| compound | space group | functional | result |
|---|---|---|---|
| Pd5Cd4Si | P4/mmm | r²SCAN | conventional cell volume (10 atoms) 162.8 Å³ |
| Zr4TaNbN6 | Pm | r²SCAN | unit cell volume 138.6 Å³; number of formula units Z 1 |
| SnGeSe4 | I-4 | DFT-LDA | unit-cell volume (12 atoms) 319.6 Å³ |
| NbReSTe3 | P3m1 | rev-vdW-DF2 | unit cell volume 143.0 Å³; number of atoms in the cell 6; volume per atom 23.84 Å³ |
| K2CdGeS4 | I-42m | GGA-PBEsol | volume of the unit cell (16 atoms) 380.6 Å³ |
| BaSrSiS4 | P2_1/m | r²SCAN | unit cell volume 364.8 Å³; number of atoms in the cell 14 |
| NiThN2 | Cmcm | r²SCAN | conventional cell volume 218.1 Å³; number of atoms in the cell 16 |
| L12 PtAu3 | - | GGA-PBE | cell volume 70.32 Å³; number of formula units Z 1; volume per atom 17.58 Å³ |
| HgZnTe2 | P3m1 | DFT-LDA | volume of the unit cell (4 atoms) 119.5 Å³ |
| Zr5Ge3O | P6_3/mcm | GGA-PBEsol | volume of the conventional unit cell (Z = 2) 303.7 Å³ |
| Sr2P | Pnnm | BLYP | cell volume (Z = 2) 243.4 Å³ |
| CsZnAs | P-6m2 | PET-OMat-S+D3(BJ) (machine-learned potential) | unit cell volume (Z = 1) 91.37 Å³ |
| InVP2I2 | P-6m2 | PBE+D3(BJ) | unit cell volume 151.2 Å³; number of formula units Z 1; volume per atom 25.20 Å³ |
| GaPS2Se2 | P1 | GGA-PBEsol | cell volume 142.6 Å³; number of atoms in the cell 6; volume per atom 23.77 Å³ |
| Al2Se3S2 | Cm | MACE-MPA-0+D3(BJ) (machine-learned potential) | unit-cell volume (Z = 2) 330.5 Å³; volume per atom 23.61 Å³ |
| NaKMg2BiSb | Aem2 | optPBE-vdW | unit cell volume (48 atoms) 1492 Å³ |
| K2Pd3Te4 | Fmmm | PET-OMAD-S (machine-learned potential) | cell volume 1033 Å³; number of atoms in the cell 36; volume per atom 28.70 Å³ |
| PdCaF6 | R-3 | optB88-vdW | cell volume V (hexagonal axes, 24 atoms) 332.6 Å³ |
| PtCu | Pm-3m | GGA-PBEsol | cell volume (Z = 1) 26.50 Å³ |
| Al2TiN4H2 | R-3m | r²SCAN | volume of the unit cell (hexagonal axes, Z = 3) 260.6 Å³; volume per atom 9.650 Å³ |
| Si (elemental silicon) | Cmmm | DFT-LDA | unit cell volume 29.05 Å³; number of atoms in the cell 2 |
| W3Ni2N | P4_132 | r²SCAN | volume of the conventional unit cell 290.4 Å³; number of atoms in the cell 24; volume per atom 12.10 Å³ |
| Cr3Si | Pm-3n | SCAN | unit cell volume (8 atoms) 90.08 Å³; volume per atom 11.26 Å³ |
| LiErF4 | I4_1/a | r²SCAN | unit cell volume 276.7 Å³; number of atoms in the cell 24 |
| CuC6O2NH4 | P2_1/c | r2SCAN+rVV10 | cell volume 533.1 Å³; number of atoms in the cell 56; volume per atom 9.520 Å³ |
| In2Al3P3Sb2 | R3m | GGA-PBEsol | conventional cell volume (hexagonal axes) 768.1 Å³; number of formula units Z 3 |
| MoNi2Pt5 | Pbam | r²SCAN | volume of the conventional unit cell 227.2 Å³; number of formula units Z 2; volume per atom 14.20 Å³ |
| cubic trilithium bismuthide | Fm-3m | PET-MAD-S 1.6+D3(BJ) (machine-learned potential) | unit-cell volume (16 atoms) 287.5 Å³ |
| In2NAs | P3m1 | GGA-PBEsol | conventional cell volume 85.08 Å³; number of formula units Z 1 |
| Zr2ZnN | Cmcm | r2SCAN+D3(BJ)+SOC | unit cell volume 246.0 Å³; number of atoms in the cell 16; volume per atom 15.37 Å³ |
| LuV4Ag3O12 | C2/m | PBE+U | unit cell volume 442.4 Å³; number of formula units Z 2 |
| Tl2OBr2Cl2 | I4/mmm | r2SCAN+rVV10 | unit-cell volume 385.1 Å³; number of atoms in the cell 14; volume per atom 27.51 Å³ |